Calculated properties

the study of a defect (r2SCAN+rVV10, against HSE06's band edges) predicts that Ge on As's site in BiAs3O6 (P21) has a dopant defect formation energy with E_F at the centre of the gap of 1.34 eV.